{"compound": "Hf2S4Se2Ti", "space_group": "No. 156", "method": "rev-vdW-DF2", "conventional cell volume [Å³]": 196.7, "number of formula units Z": 1}
{"compound": "CsCl-type cesium bromide", "method": "revTPSS", "unit cell volume [Å³]": 81.16, "number of atoms in the cell": 2}
{"compound": "Ga2AlSb3", "space_group": "F222", "method": "PBEsol", "volume of the conventional unit cell [Å³]": 549.0, "number of formula units Z": 4}
{"compound": "Sr2AsCl", "space_group": "R-3m", "method": "MACE-MPA-0 (machine-learned potential)", "conventional cell volume (hexagonal axes, Z = 3) [Å³]": 386.0, "volume per atom [Å³]": 32.17}
{"compound": "CaMg2Pt3", "space_group": "No. 123", "method": "r2SCAN", "cell volume V (6 atoms) [Å³]": 101.6, "volume per atom [Å³]": 16.94}
{"compound": "ordered pyrochlore Co2La3O14Sb3", "method": "r2SCAN+U", "volume of the unit cell (hexagonal axes) [Å³]": 867.2, "number of atoms in the cell": 66}
{"compound": "AlIrMgRh", "space_group": "No. 216", "method": "PBEsol", "unit cell volume (Z = 4) [Å³]": 220.6}
{"compound": "Ge2Ir3NiSi2", "space_group": "No. 6", "method": "PET-OMat-S (machine-learned potential)", "volume of the unit cell (8 atoms) [Å³]": 118.5, "volume per atom [Å³]": 14.82}
{"compound": "BaAg2MnO6", "space_group": "P-1", "method": "r2SCAN+U", "volume of the unit cell [Å³]": 583.2, "number of formula units Z": 4}
{"compound": "CoNi2AgAl4", "space_group": "Pmmm", "method": "SevenNet-l3i5 (machine-learned potential)", "remark": "doubtful: it relaxed to a cell whose proportions differ from the given one's by over 8%", "conventional cell volume (8 atoms) [Å³]": 104.5}
{"compound": "δ-molybdenum mononitride", "space_group": "No. 186", "method": "PBE", "volume of the unit cell (16 atoms) [Å³]": 161.7}
{"compound": "CoNbSn", "space_group": "No. 189", "method": "r2SCAN", "conventional cell volume [Å³]": 146.0, "number of formula units Z": 3, "volume per atom [Å³]": 16.22}
{"compound": "ordered In0.5Ga0.5S0.5Se0.5", "space_group": "No. 156", "method": "PBE+D3", "unit-cell volume [Å³]": 206.7, "number of atoms in the cell": 8, "volume per atom [Å³]": 25.84}
{"compound": "AuC2Fe4Ge", "space_group": "No. 187", "method": "rMS-RPBEl", "unit cell volume [Å³]": 87.93, "number of atoms in the cell": 8, "volume per atom [Å³]": 10.99}
{"compound": "F8OW2", "space_group": "No. 12", "method": "vdW-DF-C09", "conventional cell volume (Z = 2) [Å³]": 328.4}
{"compound": "GeLaZn2", "space_group": "No. 123", "method": "r2SCAN", "volume of the conventional unit cell (Z = 1) [Å³]": 86.76}
{"compound": "Ge4Si3Ta", "space_group": "No. 160", "method": "PET-OMAD-S (machine-learned potential)", "unit-cell volume (hexagonal axes, Z = 3) [Å³]": 522.5, "volume per atom [Å³]": 21.77}
{"compound": "Cd2MgS3", "space_group": "No. 186", "method": "r2SCAN", "unit-cell volume (Z = 2) [Å³]": 293.9}
{"compound": "ordered Ag2Si0.5Ge0.5S3", "space_group": "No. 1", "method": "r2SCAN", "volume of the unit cell [Å³]": 259.7, "number of atoms in the cell": 12}
{"compound": "Cr2Ge3Hf2Ti", "space_group": "No. 63", "method": "PBE", "conventional cell volume [Å³]": 533.8, "number of formula units Z": 4}
{"compound": "β-zirconium nitride iodide", "method": "PBE+D3(BJ)", "unit cell volume (hexagonal axes) [Å³]": 371.4, "number of atoms in the cell": 18}
{"compound": "AsGeHgP", "space_group": "No. 9", "method": "MACE-MPA-0 (machine-learned potential)", "conventional cell volume [Å³]": 391.0, "number of formula units Z": 4, "volume per atom [Å³]": 24.44}
{"compound": "CdPbSe2", "space_group": "No. 123", "method": "vdW-DF2", "conventional cell volume [Å³]": 119.5, "number of atoms in the cell": 4}
{"compound": "NiHfF6", "space_group": "R-3", "method": "r2SCAN+U", "cell volume (hexagonal axes, Z = 3) [Å³]": 339.1, "volume per atom [Å³]": 14.13}
{"compound": "KAlH4", "space_group": "I41/a", "method": "r2SCAN", "volume of the unit cell (Z = 4) [Å³]": 360.0}
{"compound": "NiAs-type BaO", "space_group": "P63/mmc", "method": "PET-OMAD-S (machine-learned potential)", "cell volume (Z = 2) [Å³]": 80.59}
{"compound": "Th2GeTe", "space_group": "R-3m", "method": "r2SCAN+rVV10", "volume of the unit cell (hexagonal axes) [Å³]": 358.9, "number of atoms in the cell": 12}
{"compound": "BaSb", "space_group": "No. 194", "method": "r2SCAN+rVV10", "unit cell volume (4 atoms) [Å³]": 168.3}
{"compound": "Cd2MgSe4Zn", "space_group": "No. 38", "method": "PET-OMat-S (machine-learned potential)", "unit cell volume [Å³]": 439.9, "number of formula units Z": 2}
{"compound": "CdHgTe2", "space_group": "P3m1", "method": "PW91", "unit cell volume (4 atoms) [Å³]": 142.5}
{"compound": "CuIr2Pt2", "space_group": "No. 166", "method": "r2SCAN", "unit cell volume (hexagonal axes) [Å³]": 425.7, "number of atoms in the cell": 30}
{"compound": "Ac2AlO6Sc", "space_group": "No. 148", "method": "r2SCAN", "unit cell volume (hexagonal axes, Z = 3) [Å³]": 377.7}